tetragonal intermetallic FeNi3Al4 [P4/mmm, No. 123] by r2SCAN -> unit cell volume 93.31 Å³, number of atoms in the cell 8, volume per atom 11.66 Å³
rhombohedral MnIn31As31Se [R3m, No. 160] by r2SCAN+rVV10 -> unit cell volume (hexagonal axes) 5388 Å³, number of formula units Z 3
hexagonal calcium ruthenium oxide (CaRuO3) [P6322, No. 182] by LDA -> volume of the conventional unit cell 126.7 Å³, number of formula units Z 2
MnRu2Co [Imm2] by PET-OMat-S (machine-learned potential) -> unit cell volume 102.8 Å³, number of formula units Z 2, volume per atom 12.85 Å³
tetragonal rutile SnO2 by PET-OMat-S (machine-learned potential) -> unit cell volume 75.76 Å³, number of formula units Z 2
LiBSe2 [I-42d] by HSE06 -> conventional cell volume (Z = 4) 281.0 Å³
rhombohedral InGaPAs [R3m, No. 160] by PBE -> unit-cell volume (hexagonal axes) 301.3 Å³, number of atoms in the cell 12
tetragonal intermetallic Ni4AuSn5 [P4/mmm, No. 123] by PBEsol -> cell volume 168.5 Å³, number of atoms in the cell 10
tetragonal potassium barium bismuth oxide (KBaBiO4) [P4/nmm, No. 129] by r2SCAN -> conventional cell volume (Z = 2) 243.6 Å³
orthorhombic lanthanum palladium arsenide (LaPd2As2) [Fmmm, No. 69] by LDA -> volume of the conventional unit cell (20 atoms) 373.4 Å³, volume per atom 18.67 Å³
cinnabar-type CdTe by PBE -> unit cell volume (6 atoms) 193.4 Å³, volume per atom 32.24 Å³
tetragonal intermetallic TcMn6Ir6 [I4/mmm, No. 139] by r2SCAN -> unit cell volume (Z = 2) 359.1 Å³